First-principles data

Task: estimate the rVV10 result for Ta2W2O11 (R-3m).
Answer: unit cell volume (hexagonal axes, 45 atoms) 713.8 Å³ and volume per atom 15.86 Å³

Task: estimate the r²SCAN result for LiLa4Ni (F-43m).
Answer: unit cell volume 2896 Å³, number of formula units Z 16 and volume per atom 30.17 Å³

Task: estimate the GGA-PBEsol result for BeCdGe2As4 (I-4).
Answer: unit cell volume 356.0 Å³, number of formula units Z 2 and volume per atom 22.25 Å³

Q: What does r²SCAN give for Zr2CoCuGe2 (P3m1)?
A: The unit cell volume (6 atoms) is 96.24 Å³ and the volume per atom is 16.04 Å³.

Q: What does GGA-PBEsol give for SnZrO3 (P4mm)?
A: The unit cell volume (Z = 1) is 71.13 Å³.

Q: What does SevenNet-0+D3(BJ) (machine-learned potential) give for WO3 (Cmcm)?
A: The unit cell volume is 258.7 Å³ and the number of formula units Z is 4.

Q: What does r²SCAN+U give for epidote (Ca2FeAl2Si3O12(OH))?
A: The unit cell volume (Z = 2) is 461.6 Å³.

Task: estimate the GGA-PBEsol result for Co2P2O7 (P21/c) (remark: not the ground state).
Answer: unit cell volume (Z = 2) 234.7 Å³ and volume per atom 10.67 Å³